First-principles data

crystal; symmetry; functional; result
rhombohedral InCu3O2; R-3m, #166; DFT (LDA); "unit cell volume (hexagonal axes) 266.3 Å³; number of atoms in the cell 18"
tetragonal CaSn2Bi; P4/mmm, #123; MACE-MPA-0 (machine-learned potential); "volume of the unit cell 115.3 Å³; number of formula units Z 1"
tetragonal Ca2NiPt4Ge3; P-4m2, #115; DFT-r2SCAN; "cell volume V 180.0 Å³; number of formula units Z 1"
tetragonal GeSi6C; P-42m, #111; DFT-r2SCAN; "unit cell volume 140.0 Å³; number of atoms in the cell 8"
TiMo5Ir2; P-4m2; DFT-r2SCAN; volume of the unit cell (Z = 1) 123.0 Å³
hexagonal YRu3SnSi; P-6m2, #187; PET-OMat-S (machine-learned potential); "cell volume V 108.4 Å³; number of formula units Z 1"
rhombohedral ordered Si0.125Ge0.875N2; R-3, #148; DFT-HSE06; unit cell volume (hexagonal axes, 72 atoms) 594.3 Å³
tetragonal Y4Ag2Sb; I-42d, #122; r²SCAN+rVV10; "unit cell volume 744.8 Å³; number of formula units Z 4; volume per atom 26.60 Å³"
rhombohedral Pt2CuGe4; R-3m, #166; DFT-r2SCAN; "unit cell volume (hexagonal axes) 361.6 Å³; number of formula units Z 3"
half-Heusler YPtSb; -; BLYP; "conventional cell volume (Z = 4) 306.1 Å³; volume per atom 25.51 Å³"
hexagonal LaIr3Ge2; P6/mmm, #191; optB86b-vdW; unit cell volume (6 atoms) 106.6 Å³
orthorhombic Zn2CdO3; Cmc21, #36; DFT-PBE; cell volume (24 atoms) 327.7 Å³
trigonal Ta2B; P-3m1, #164; DFT-r2SCAN; "volume of the unit cell 43.53 Å³; number of formula units Z 1"
orthorhombic NaCdHBr2; Pmmm, #47; DFT-PBEsol; unit cell volume (Z = 1) 110.3 Å³
GaAu; P4/nmm; MACE-MPA-0 (machine-learned potential); "unit cell volume (Z = 2) 72.76 Å³; volume per atom 18.19 Å³"
trigonal ordered Rb0.5K0.5ZnBi; P-3m1, #164; PET-OMat-S (machine-learned potential); "unit cell volume 220.2 Å³; number of atoms in the cell 6"
monoclinic MgPaBr6; C2/m, #12; r²SCAN+rVV10; "cell volume V 509.3 Å³; number of formula units Z 2"
Pb2Zn3HgTe6; C2/m; DFT-r2SCAN; cell volume (24 atoms) 668.1 Å³
monoclinic Pd5Si; C2/m, #12; DFT-r2SCAN; unit-cell volume (24 atoms) 349.2 Å³
orthorhombic Fe3CoB4; C222, #21; DFT-PBEsol; "cell volume 248.1 Å³; number of atoms in the cell 32; volume per atom 7.753 Å³"
orthorhombic RhVO4; Pnc2, #30; DFT-r2SCAN; "volume of the conventional unit cell 120.5 Å³; number of formula units Z 2"
beta-GaN; -; DFT-PBEsol; "cell volume 90.90 Å³; number of atoms in the cell 8"
orthorhombic Rb2Pt3Se4; Fmmm, #69; r²SCAN+rVV10; "cell volume 960.5 Å³; number of formula units Z 4"
monoclinic In6AlAs2Sb5; Cm, #8; DFT-r2SCAN; "unit cell volume 903.5 Å³; number of formula units Z 2; volume per atom 32.27 Å³"
Tl2PbHfS4; C2/c; r²SCAN+rVV10; "conventional cell volume (Z = 4) 807.4 Å³; volume per atom 25.23 Å³"
tetragonal CaLa4Ga5; P4/mmm, #123; DFT-r2SCAN; unit-cell volume (Z = 1) 263.7 Å³
V7Co; I4/mmm; MACE-MPA-0 (machine-learned potential); cell volume V (Z = 2) 207.4 Å³
alpha′-Ag3In; -; RPBE; cell volume (Z = 1) 78.78 Å³
Ga2PCl; P3m1; rev-vdW-DF2; unit cell volume (Z = 4) 430.4 Å³
rhombohedral MoTeSe; R3m, #160; MACE-MPA-0+D3(BJ) (machine-learned potential); "volume of the conventional unit cell (hexagonal axes) 199.0 Å³; number of formula units Z 3"
tetragonal NpSn3; P4/mmm, #123; DFT-PBEsol; "unit cell volume (4 atoms) 95.34 Å³; volume per atom 23.84 Å³"
ZrB12H12; C2/c; DFT-r2SCAN; unit-cell volume (Z = 4) 960.0 Å³